{"formula": "Ag2SiS3", "sg": "Cc, No. 9", "case": "negative charge carriers (e⁻)", "xc": "r2SCAN+SOC", "Seebeck coefficient at 300 K (doping 1e+18 per cm³) [μV/K]": -309, "Seebeck coefficient at 300 K (doping 1e+19 per cm³) [μV/K]": -133, "Seebeck coefficient at 300 K (doping 1e+20 per cm³) [μV/K]": -36}
{"formula": "Ba2LaPaAs4", "sg": "P2/m, No. 10", "xc": "r2SCAN+rVV10", "energy above hull [meV/atom]": 4, "cohesive energy [eV/atom]": 4.96, "density [g/cm³]": 6.29, "formation energy with spin-orbit coupling [eV/atom]": -1.498}